Simulation summary

According to r2SCAN+rVV10, the (001) surface of ThBi2 (space group P4/nmm) (ending in Bi over Th) has a half the trace of the surface stress tensor (tensile positive) of 1.4 N/m.
At the DFT (r2SCAN) level, a (10-10)-oriented surface of trigonal Fe₂Al (space group P-3m1, no. 164) (terminated by a half layer of Al, with Fe beneath) shows a half the trace of the surface stress tensor (tensile positive) of 2.4 N/m.
At the DFT (r2SCAN) level, a (100)-oriented surface of monoclinic ordered AuIn₀.₅Ga₀.₅ (space group P2₁/m, no. 11) (terminated by 2 Au, with In beneath) shows a half the trace of the surface stress tensor (tensile positive) of 0.6 N/m.
At the DFT (r2SCAN) level, the (112) surface of Ta2Ge (space group I4/mcm) (ending in Ta over Ta2Ge2) shows a half the trace of the surface stress tensor (tensile positive) of 1.0 N/m.